According to r2SCANh, Si2ON2 [Cmc21] has a unit cell volume of 236.0 Å³ and a number of formula units Z of 4.
At the r2SCAN meta-GGA level, μ-Co7Nb6 shows a unit cell volume (hexagonal axes) of 542.2 Å³, a number of formula units Z of 3 and a volume per atom of 13.90 Å³.
According to DFT (PBEsol), A15 GaV3 has a conventional cell volume (8 atoms) of 105.3 Å³.
At the rev-vdW-DF2 level, monoclinic GeMgO2 [C2/m] shows a volume of the conventional unit cell (16 atoms) of 195.2 Å³.